PtSrF6 in R-3 | r2SCAN | crystal density 5.24 g/cm3 | formation energy ΔE_cp relative to the most competing phases 27 meV per atom | cohesive energy 4.19 eV atom⁻¹
Pd2MgLi3Ge2 in R3m | r2SCAN | E_form -0.54 eV atom⁻¹